First-principles data

DFT (r2SCAN) gives Ti3Ni4 (R-3) (remark: has imaginary modes) a most negative phonon frequency of -31 cm-1 and an ω_max of 294 cm-1. r²SCAN+U predicts that CrP3O9 (Cc) (remark: has imaginary modes) has a most negative phonon frequency of -21 cm-1, an ω_max of 1336 cm-1 and a highest LO phonon frequency at Γ of 1336 cm-1. r²SCAN+rVV10 predicts that monoclinic AuSe3SrY (P21/m) (remark: has imaginary modes) has a most negative phonon frequency of -17 cm-1, an ω_max of 229 cm-1 and a highest LO phonon frequency at Γ of 226 cm-1. r²SCAN+U gives trigonal CdF9K3Ni2 (P-3m1) (remark: has imaginary modes) a most negative phonon frequency of -39 cm-1 and an ω_max of 550 cm-1. r²SCAN+rVV10 predicts that Sb2Se3 (Fdd2) (remark: has imaginary modes) has a most negative phonon frequency of -63 cm-1, an ω_max of 211 cm-1 and a highest LO phonon frequency at Γ of 209 cm-1. DFT (r2SCAN) gives KB3H8 (Cmcm) (remark: has imaginary modes) a most negative phonon frequency of -26 cm-1, an ω_max of 2572 cm-1 and a highest LO phonon frequency at Γ of 2571 cm-1. r²SCAN+rVV10 gives monoclinic AsSeTe (C2/m) (remark: has imaginary modes) a most negative phonon frequency of -53 cm-1, an ω_max of 281 cm-1 and a highest LO phonon frequency at Γ of 279 cm-1. r²SCAN+rVV10 predicts that Ti3TeS8 (R-3m) (remark: has imaginary modes) has a most negative phonon frequency of -62 cm-1, an ω_max of 376 cm-1 and a highest LO phonon frequency at Γ of 374 cm-1. r²SCAN+rVV10 predicts that orthorhombic AlCl4In (Pnma) (remark: has imaginary modes) has a most negative phonon frequency of -14 cm-1, an ω_max of 525 cm-1 and a highest LO phonon frequency at Γ of 525 cm-1. DFT (r2SCAN) gives trigonal Ba4O9Ta2 (P-3c1) (remark: has imaginary modes) a most negative phonon frequency of -46 cm-1 and an ω_max of 747 cm-1. DFT (r2SCAN) gives monoclinic BaF8Pd2 (C2/m) (remark: has imaginary modes) a most negative phonon frequency of -18 cm-1, an ω_max of 652 cm-1 and a highest LO phonon frequency at Γ of 652 cm-1. DFT (r2SCAN) gives monoclinic K3NdO8P2 (P21/m) (remark: has imaginary modes) a most negative phonon frequency of -57 cm-1, an ω_max of 1124 cm-1 and a highest LO phonon frequency at Γ of 1124 cm-1. r²SCAN+U gives tetragonal F4MnSr (I41/a) (remark: has imaginary modes) a most negative phonon frequency of -51 cm-1, an ω_max of 469 cm-1 and a highest LO phonon frequency at Γ of 469 cm-1. DFT (r2SCAN) predicts that rhombohedral HfNb3O24P6 (R3) (remark: has imaginary modes) has a most negative phonon frequency of -166 cm-1. r²SCAN+rVV10 gives SnTeSe3 (P63mc) (remark: has imaginary modes) a most negative phonon frequency of -17 cm-1. DFT (r2SCAN) gives triclinic CuLaO8W2 (P-1) (remark: has imaginary modes) a most negative phonon frequency of -52 cm-1, an ω_max of 921 cm-1 and a highest LO phonon frequency at Γ of 921 cm-1. DFT (r2SCAN) gives monoclinic CuO7P2Zn (C2) (remark: has imaginary modes) a most negative phonon frequency of -63 cm-1, an ω_max of 1215 cm-1 and a highest LO phonon frequency at Γ of 1215 cm-1. DFT (r2SCAN) predicts that rhombohedral KP3Zn4 (R-3m) (remark: has imaginary modes) has a most negative phonon frequency of -16 cm-1, an ω_max of 350 cm-1 and a highest LO phonon frequency at Γ of 350 cm-1. r²SCAN+U predicts that cubic Bi2Fe2O7 (Fd-3m) (remark: has imaginary modes) has a most negative phonon frequency of -77 cm-1. r²SCAN+rVV10 gives monoclinic Ag3ScTe6Y2 (C2/m) (remark: has imaginary modes) a most negative phonon frequency of -17 cm-1, an ω_max of 221 cm-1 and a highest LO phonon frequency at Γ of 221 cm-1. r²SCAN+U gives ReO3-type ferric fluoride (Pm-3m) (remark: has imaginary modes) a most negative phonon frequency of -48 cm-1, an ω_max of 670 cm-1 and a highest LO phonon frequency at Γ of 670 cm-1. DFT (r2SCAN) predicts that body-centered cubic aluminium (remark: has imaginary modes) has a most negative phonon frequency of -113 cm-1 and an ω_max of 341 cm-1. DFT (r2SCAN) predicts that orthorhombic Cu2O3Si (Imm2) (remark: has imaginary modes) has a most negative phonon frequency of -117 cm-1, an ω_max of 1042 cm-1 and a highest LO phonon frequency at Γ of 1040 cm-1. DFT (r2SCAN) predicts that lanthanum dititanate pyrochlore (remark: has imaginary modes) has a most negative phonon frequency of -98 cm-1 and an ω_max of 740 cm-1.